- Ag2MnF6 (space group C2/m): r2SCAN+U NN Mn–F separation 1.82 Å, NN Ag–F separation 2.39 Å
- V<sub>5</sub>W<sub>4</sub>Ru (space group P4/mmm): r2SCAN ε′(633 nm) -1.7, imaginary part of the dielectric function at 633 nm 26
- ScZr<sub>2</sub>Au<sub>6</sub> (space group C2/m): r2SCAN ε″ (interband, 0.5 eV) 46, ε″ (interband, 0.75 eV) 33, ε″ (interband, 1 eV) 23, ε″ (interband, 1.25 eV) 20, ε″ (interband, 1.5 eV) 19, ε″ (interband, 2 eV) 20
- Ti<sub>5</sub>Re<sub>4</sub>Rh (space group P4/mmm): r2SCAN D(E<sub>F</sub>) with spin-orbit interaction 0.51 per eV per atom
- In2Ga2Se2STe (space group Cm): HSE06+D3(BJ) B<sub>0</sub> 34 GPa
- InAlPAs (space group P3m1): PBEsol+D3 theoretical minimum direct energy gap 1.099 eV
- Cu2Mn(AsO4)2 (space group P-1): HSE06 max abs(m) in Mn atomic spheres 4.23 Bohr magnetons, max abs(m) in Cu atomic spheres 0.76 Bohr magnetons
- Ag<sub>7</sub>CoF<sub>12</sub> (space group P-1): r2SCAN+U energy above the convex hull 8 meV atom⁻¹, mass density 6.22 g/cm^3
- RbSbCl<sub>6</sub> (rubidium hexachloroantimonate(V)) (space group C2/c): r2SCAN+rVV10 average Rb Bader charge 0.89 e, average Sb Bader charge 2.36 e, average Cl Bader charge -0.54 e
- AgCd<sub>2</sub>GaS<sub>4</sub> (space group Pmn2<sub>1</sub>), indium substituting for cadmium (InCd), at the chemical potential limit most favorable to the defect: r2SCAN with HSE06 band edges (remark: further charges may be stable) formation energy with the Fermi level at midgap -0.06 eV
- ScSb<sub>3</sub>Se<sub>4</sub>Te<sub>2</sub>, two-dimensional (2D) nanosheet: HSE06 theoretical E<sub>g</sub> 1.34 eV
- MgIr<sub>2</sub>Zn (space group C2/m): r2SCAN ε′(633 nm) 2.4, imaginary part of the dielectric function at 633 nm 25
- P4/mmm MnGa(001) on I41md NbAs(001): r2SCAN+rVV10 shortest film–substrate distance 2.48 Å
- CaSe (calcium monoselenide) (space group F-43m): HSE06 theoretical E<sub>g</sub> 4.09 eV; vs expt.: CaSe (NaCl type, Fm-3m): band gap 3.85 eV (single crystal, 2 K, indirect, X conduction band to Γ valence band)
- P<sub>2</sub>Se<sub>5</sub> (diphosphorus pentaselenide) (space group P2<sub>1</sub>/c): r2SCAN+rVV10 G 8 GPa, Young's modulus (Y) 21 GPa
- monoclinic Y<sub>4</sub>Al<sub>2</sub>O<sub>9</sub>, T = 300 K: r2SCAN κ<sub>L</sub> ∥ a (within one 100 nm grain) 2.7 W/m-K, intragranular κ<sub>lat</sub> along the b axis (grain size 100 nm) 2.2 W/m-K, phonon thermal conductivity in the c direction inside one 100 nm grain 1.9 W/m-K
- monolayer GaSe on Bi(0001): r2SCAN+rVV10 unrelaxed work of separation W<sub>sep</sub> 0.228 J/m², vertical distance between the monolayer and the surface 3.462 Å, contact work function 4.078 eV, shift of the vacuum level caused by the 2D overlayer -0.074 eV
- SrCu<sub>3</sub>Se<sub>3</sub> (space group R-3): r2SCAN G 20.8 GPa, Young's modulus (Y) 55.2 GPa, Poisson coefficient 0.33, mass density 5.64 g/cm^3, K 53.7 GPa, universal elastic anisotropy index 1.2
- Sr<sub>2</sub>CdRhO<sub>6</sub> (space group P2<sub>1</sub>/c): r2SCAN average Sr Bader charge 1.64 e, average Cd Bader charge 1.35 e, average Rh Bader charge 1.99 e, average O Bader charge -1.10 e
- AgTiNbO<sub>5</sub> (space group I4/mmm): r2SCAN ΔH<sub>f</sub> -2.42 eV per atom
- C (carbon) (space group Fd-3m), boron–nitrogen complex (BC–NC): HSE06 complex binding energy (p-type limit, E<sub>F</sub> = E<sub>v</sub>, energy cost of separating the pair) 2.25 eV, complex binding energy (E<sub>F</sub> = E<sub>v</sub> + E<sub>g</sub>/2, energy cost of separating the pair) 2.25 eV, complex binding energy (n-type limit, E<sub>F</sub> = E<sub>c</sub>, energy cost of separating the pair) 0.19 eV, complex binding energy (neutral defects, energy cost of separating the pair) 5.68 eV
- YPd<sub>3</sub>Pt<sub>2</sub> (space group R-3m): r2SCAN ε′(633 nm) -6.5, imaginary part of the dielectric function at 633 nm 14
- ScTi<sub>2</sub>Ga<sub>4</sub> (space group I4/mmm): r2SCAN ΔH<sub>f</sub> -0.58 eV per atom
- rock salt manganous oxide (space group Fm-3m), (110) slab, outermost layer MnO, subsurface MnO, from the bulk band edges: HSE06 surface ionisation energy 4.89 eV
- CsNaTe (space group P4/nmm), iodine substituting for tellurium (ITe): r2SCAN+rVV10 with HSE06 band edges (+1/0) CTL above the VBM 2.84 eV, (+1/0) CTL below the CBM 0.06 eV
- Ca<sub>2</sub>Co<sub>2</sub>RhIr<sub>2</sub>B<sub>4</sub> (space group Fmmm): r2SCAN per-atom electron population of the occupied Co(3d) states 7.9, mean energy of the filled cobalt 3d states measured from the Fermi level -2.21 eV, per-atom electron population of the occupied Rh(4d) states 8.3, mean energy of the filled rhodium 4d states measured from the Fermi level -2.89 eV, per-atom electron population of the occupied Ir(5d) states 8.0, mean energy of the filled iridium 5d states measured from the Fermi level -3.33 eV
- tetragonal CuAl<sub>2</sub>(110) grown on rhombohedral Ga<sub>2</sub>O<sub>3</sub>(0001): r2SCAN+rVV10 shortest film–substrate distance 1.87 Å, interface dipole barrier 1.26 eV
- rhombohedral diindium trioxide: r2SCAN phonon frequency ω of the mode with the highest Raman intensity 163 cm-1, percentage share of the strongest Raman line in the spectrum's area 45, scattering efficiency of the most intense Raman band 70 ×10⁻⁹ per cm per sr, Raman efficiency summed over all modes 160 ×10⁻⁹ per cm per sr, average electronic dielectric constant 4.47; vs expt.: In2O3 (Ia-3): electronic permittivity 3.95
- Ga<sub>2</sub>AsP with a Ti<sub>0.9</sub>Dy<sub>0.1</sub>O<sub>1.95</sub> overlayer: dielectric-dependent PBE0 (remark: a learned potential made the glass; this method failed its lab check; 4f levels left out) theoretical band-gap energy of the gate insulator 4.554 eV
- rhombohedral SrCN<sub>2</sub>(11-20) grown on monoclinic Ga<sub>2</sub>O<sub>3</sub>(100), coincidence cell 2: r2SCAN+rVV10 separation work 0.817 J/m², shortest film–substrate distance 2.01 Å, interface dipole barrier -1.43 eV
- LaCo4Cu (space group P-6m2): r2SCAN principal component of the electric field gradient at the lanthanum site 3.53 ×10²¹ V/m², asymmetry parameter η of the La EFG tensor 0.00, absolute value of the nuclear quadrupole coupling constant of lanthanum 17.6 MHz, highest nuclear quadrupole resonance frequency of lanthanum 3.76 MHz, principal component of the electric field gradient at the copper site -5.31 ×10²¹ V/m², asymmetry parameter η of the Cu EFG tensor 0.00
- solid hydrogen peroxide (HO) (space group P4<sub>1</sub>2<sub>1</sub>2), +2.4% isotropic strain within the (110) plane: PET-OMat-S+D3(BJ) (machine-learned potential) minimum optical phonon frequency ω<sub>min</sub> at the Γ point (imaginary modes negative) 89.94 cm-1